crystal & space group & system & theory & remark & result \\
\hline
2H-molybdenum diselenide & - & Br$_{Se}$ & hybrid DFT (HSE06) & - & zero phonon line (hole capture at charge 0) 0.96 eV; relaxation energy (hole capture at charge 0) 0.15 eV; mean phonon energy (hole capture at charge 0) 27 meV; lower bound on the Huang Rhys factor (hole capture at charge 0) 5.5; classical barrier to nonradiative capture (hole capture at charge 0) 1.15 eV; emission peak if radiative (hole capture at charge 0) 0.82 eV \\
8H-silicon carbide & - & Al$_{C}$, 2b position, fractional coordinates 1/3, 2/3, 0.22 & r2SCAN with HSE06 band edges & further charges may be stable & zero phonon line (hole capture at charge -1) 1.96 eV; mean phonon energy (hole capture at charge -1) 91 meV \\
SrY2S4 & Cmcm & N on S's site, site 8f at 0 0.27 0.61 & r2SCAN+rVV10 with HSE06 band edges & further charges may be stable & zero phonon line (electron capture at charge 0) 1.65 eV; relaxation energy (electron capture at charge 0) 0.61 eV; mean phonon energy (electron capture at charge 0) 31 meV; lower bound on the Huang Rhys factor (electron capture at charge 0) 20.1; classical barrier to nonradiative capture (electron capture at charge 0) 0.44 eV; emission peak if radiative (electron capture at charge 0) 1.04 eV \\
K2NiF4-type Ca2SiO4 & I4/mmm & Ca vacancy & r2SCAN with HSE06 band edges & - & zero phonon line (electron capture at charge -1) 4.76 eV; relaxation energy (electron capture at charge -1) 1.31 eV; mean phonon energy (electron capture at charge -1) 69 meV; lower bound on the Huang Rhys factor (electron capture at charge -1) 18.9; classical barrier to nonradiative capture (electron capture at charge -1) 2.27 eV; emission peak if radiative (electron capture at charge -1) 3.45 eV \\
ordered Ga$_{0.75}$Al$_{0.25}$N & No. 8 & C$_{N}$, 2a position with (x, y, z) = (0.44, 0, 0.77) & r2SCAN with HSE06 band edges & - & zero phonon line (electron capture at charge 0) 2.51 eV; relaxation energy (electron capture at charge 0) 0.50 eV; mean phonon energy (electron capture at charge 0) 61 meV; lower bound on the Huang Rhys factor (electron capture at charge 0) 8.1; emission peak if radiative (electron capture at charge 0) 2.01 eV \\